DFT results

formula; space group; case; functional; remark; result
GaAs(110) (F-43m)/SnS(100) (Pnma); -; -; r²SCAN+rVV10; -; "ideal work of separation (W_sep) 0.333 J/m²; smallest cross-interface atomic separation 2.35 angstrom; dipole-induced potential shift at the interface 0.999 eV"
Ba2 Bi2 O1 Zn2; P6_3/mmc, No. 194; for T = 300 K; r²SCAN+rVV10; -; "κph 2.6 W/m·K; lattice thermal conductivity without isotope scattering 2.7 W/m·K; κ_lat (grain size 100 nm) 1.9 W/m·K; lattice thermal diffusivity 1.8 mm²/s; CV/V 1.45 MJ/(m³ K); anharmonic phonon linewidth as a percentage of phonon frequency (weighted by heat capacity) 1.6"
Li3Sc2NpS6; C2/m; -; r²SCAN; -; "convex hull distance ΔE_hull 26 meV per atom; atomization energy per atom 4.87 eV per atom; D_calc 3.89 g/cm3; formation energy with SOC -1.953 eV per atom"
niobium oxytrifluoride (NbOF3); P2_12_12_1, No. 19; -; r²SCAN; signs depend on the cell's orientation; "electronic part of the linear electro-optic coefficient r63 0.10 pm/V; electronic part of the linear electro-optic coefficient r52 0.12 pm/V; electronic part of the linear electro-optic coefficient r41 0.10 pm/V"
Cs2 F4 O2 Te1; C2/m, No. 12; -; r²SCAN; -; average electron effective mass 0.94 m_e
C6H5FN2O; P2_1/c, No. 14; -; r²SCAN+rVV10; -; "minimum H–O interatomic distance 1.00 angstrom; minimum C–H interatomic distance 1.08 angstrom; minimum C–N interatomic distance 1.28 angstrom; minimum C–F interatomic distance 1.35 angstrom"
Cu3Ti-type Cu3Sn; -; biaxially strained by -3.6% in the (010) plane, cell otherwise fixed; GGA-PBEsol; -; minimum optical phonon frequency ω_min at the Γ point (imaginary modes negative) 106.0 cm⁻¹
HfZrC2; P4/mmm; -; r²SCAN; -; "equilibrium crystal shape (ECS) elongation 1.01; flatness of the equilibrium crystal shape 1; weighted surface energy of the Wulff shape 1.781 J/m²; formation energy at a particle size of 5 nm -0.828 eV per atom; sphericity of the equilibrium crystal shape 0.81"
ordered GaTe0.5S0.5; P-3m1, No. 164; -; HSE06+D3; -; atomic volume 26 Å^3/atom
Au3 Cu12 Ni1; P4/mmm, No. 123; -; r²SCAN; -; atomic volume 13 Å^3/atom
C11H9AgClN3S; P-1, No. 2; -; r²SCAN+rVV10; -; "average Bader volume of Ag 23.9 Å^3; average Bader volume of C 10.0 Å^3; average Bader volume of N 12.8 Å^3; average Bader volume of H 6.4 Å^3; average Bader volume of S 22.9 Å^3; average Bader volume of Cl 32.1 Å^3"
Fe2 Ti3 Zn1; P4/mmm, No. 123; -; r²SCAN; -; "Fe local moment 1.66 μ_B; Zn local moment -0.03 μ_B"
ordered Mg0.5Zn0.5Se; Pmn2_1, No. 31; Se_i; r²SCAN+rVV10 with HSE06 band edges; -; "zero-phonon line for electron capture in charge state +1 2.52 eV; relaxation energy for electron capture in charge state +1 0.44 eV; PL peak position for radiative electron capture by the +1 charge state 2.08 eV; spectral width of the emission at T = 300 K (e⁻ capture, initial q = +1) 0.36 eV"
La1 Np1 O6 Sc1; P-31c, No. 163; -; r²SCAN shifted to the HSE06 gap; -; "RI at 589 nm (polarization ⊥ c) 2.12; c-axis refractive index at 589 nm 1.99"
orthorhombic SiS2; Ibam; S 2p core level, reference: 2H-TaS2, in space group 194; r²SCAN; -; "VBM-referenced binding energy (BE) 161.46 eV; shift in binding energy 0.65 eV; initial-state contribution to the binding energy shift -0.62 eV; final-state contribution to the core-level shift 1.27 eV"
Ni1 Pt4 Rh4; I4/mmm, No. 139; -; r²SCAN; -; magnetization M 0.6 μB/atom
Ba6 Cl2 S1 Se3; C2/m, No. 12; -; r²SCAN+rVV10; -; "minimum Ba–S interatomic distance 3.17 angstrom; minimum Ba–Se interatomic distance 3.20 angstrom; minimum Ba–Cl interatomic distance 3.26 angstrom"
Au6 In1 Y1; Pmm2, No. 25; -; r²SCAN; metallic, and in good metals electrons carry most of the heat; "Pugh's ratio B/G 6.33; longitudinal wave velocity 3.08 km/s; sound velocity vT (shear mode) 1.11 km/s; mean sound velocity vm 1.26 km/s; Debye temperature TD 141 K; κ_min 0.41 W/m·K"
P2Te2S9; Cc; -; r²SCAN+rVV10; -; "convex hull distance ΔE_hull 56 meV per atom; atomization energy per atom 3.12 eV per atom; D_calc 3.19 g/cm3; formation energy with SOC -0.060 eV per atom"
CuZn(110)–PtSi(111) (MnP type) interface; -; -; r²SCAN+rVV10; -; "separation work 2.55 J/m²; work of adhesion (capped at twice the metal surface energy) 2.55 J/m²; wetting angle 55 deg; interface distance d_int 1.75 angstrom"
Ca1 Mo1 N3; C2/m, No. 12; -; r²SCAN; -; "Pugh's ratio B/G 2.15; longitudinal wave velocity 6.59 km/s; sound velocity vT (shear mode) 3.53 km/s; mean sound velocity vm 3.94 km/s; Debye temperature TD 487 K; κ_min 1.3 W/m·K"
lithium magnesium germanate (Li2MgGeO4); Pmn2_1, No. 31; -; r²SCAN; -; "u_rms(Li) along a at 298 K 0.101 angstrom; √⟨u_b²⟩ of Li at 298 K 0.097 angstrom; root-mean-square displacement of lithium along the c axis at 298 K 0.105 angstrom; u_rms(Mg) along a at 298 K 0.074 angstrom; √⟨u_b²⟩ of Mg at 298 K 0.085 angstrom; root-mean-square displacement of magnesium along the c axis at 298 K 0.088 angstrom"
Hf3 Ir2 Ru1; Cmmm, No. 65; -; r²SCAN; -; "number of 5d electrons per hafnium atom in filled states 2.9; EF-referenced center of mass of the occupied Hf 5d partial DOS -3.67 eV; number of 4d electrons per ruthenium atom in filled states 7.4; EF-referenced center of mass of the occupied Ru 4d partial DOS -3.08 eV; number of 5d electrons per iridium atom in filled states 7.9; EF-referenced center of mass of the occupied Ir 5d partial DOS -3.80 eV"
FeRuRhGa; F-43m; -; r²SCAN+SOC; -; "orbital moment μL of Fe for spins parallel to the a axis 0.052 μ_B; orbital moment μL of Ru for spins parallel to the a axis -0.006 μ_B; orbital moment μL of Rh for spins parallel to the a axis 0.018 μ_B"
YSc3O6; Ia-3; Zr on Y's site; r²SCAN with HSE06 band edges; -; "trap level Et − Ev (+1/0) 4.83 eV; trap depth Ec − Et (+1/0) 0.58 eV"
Ga3 Ir3 Pt1 Zn1(104) surface; P4mm, No. 99; -; r²SCAN; -; surface energy σ 1.4 J/m²
Al3 As1 Ga1 P1 Sb2; Amm2, No. 38; -; r²SCAN+D4; -; computed band gap 0.7 eV
C2 K1 Ni1 O6; R-3, No. 148; -; r²SCAN+U; -; magnetization M 0.1 μB/atom
silver gallium telluride (AgGaTe2); R3m, No. 160; -; HSE06; -; minimum optical phonon frequency ω_min at the Γ point (imaginary modes negative) 31.56 cm⁻¹
Au1 Y2 Zn1; P4/mmm, No. 123; neutral Au_Zn, 32-site supercell, all Δμ = 0 relative to the elemental phases; LDA; doubtful: it includes the strain energy of another functional's geometry; ΔEf -1.3 eV
Ir3 Si4 W1; P2_1/m, No. 11; -; r²SCAN; -; atomic volume 15 Å^3/atom
Bi1 Co1 O6 Se1; P-31c, No. 163; for T = 600 K; r²SCAN+U; -; "third- to second-order force ratio F3/F2 in percent at classical thermal displacements 17; 100 × τ_4ph⁻¹/τ_total⁻¹ for heat-carrying modes 14; percentage contribution of tunneling to thermal conductivity 15"